## TmScO2Se (No. 11)
HSE06 results
remark: 4f levels left out
calculated E_g (direct): 3.76 eV

## BaGd2Se4 (No. 62)
HSE06 results
calculated E_g (direct): 2.08 eV